First-principles data

Formula, Space group, Method, Remark, Result
monoclinic SbAsTe₃, #12, r2SCAN + SOC, "The undoped crystal's own electrons and holes change the coefficient by 10 μV/K or more up to 10¹⁸ per cm³ at 300 K, up to 10¹⁹ at 600 K and up to 10²⁰ at 900 K, and the second set's often at heavier doping and lower temperature too. Those values, of which some even have their sign reversed, hang on the gap, and on giving electrons and holes the same relaxation time. r2SCAN usually makes a gap too narrow. HSE06 gives these bands a gap of 0.35 eV", relaxation-time-normalized electrical conductivity of the undoped crystal at room temperature 0.093 ×10¹⁸ per Ω m s; relaxation-time-normalized electrical conductivity of the undoped crystal at 600 K 1.4 ×10¹⁸ per Ω m s; relaxation-time-normalized electrical conductivity of the undoped crystal at 900 K 4.5 ×10¹⁸ per Ω m s
orthorhombic Ru₂Si₃, -, HSE06 + SOC, -, relaxation-time-normalized electrical conductivity of the undoped crystal at 600 K 0.00015 ×10¹⁸ per Ω m s; relaxation-time-normalized electrical conductivity of the undoped crystal at 900 K 0.0089 ×10¹⁸ per Ω m s
wurtzite InSb, -, HSE06 + SOC, -, relaxation-time-normalized electrical conductivity of the undoped crystal at room temperature 0.047 ×10¹⁸ per Ω m s; relaxation-time-normalized electrical conductivity of the undoped crystal at 600 K 0.38 ×10¹⁸ per Ω m s; relaxation-time-normalized electrical conductivity of the undoped crystal at 900 K 0.96 ×10¹⁸ per Ω m s
monoclinic BaAg₂SiTe₃S, #8, HSE06 + SOC, -, relaxation-time-normalized electrical conductivity of the undoped crystal at 600 K 1.1e-05 ×10¹⁸ per Ω m s; relaxation-time-normalized electrical conductivity of the undoped crystal at 900 K 0.0014 ×10¹⁸ per Ω m s